{"compound": "GaW on amorphous Al2O3", "method": "r2SCAN with HSE06 band edges", "remark": "a learned potential made the glass; doubtful", "φBp [eV]": 4.254}
{"compound": "film of Ir₃W on amorphous Al₂O₃", "method": "r2SCAN with HSE06 band edges", "remark": "a learned potential made the glass; doubtful", "φBp [eV]": 3.679}
{"compound": "film of crystalline NbTaC₂ on amorphous HfO₂", "method": "r2SCAN with HSE06 band edges", "remark": "a learned potential made the glass; doubtful", "φBp [eV]": 3.743}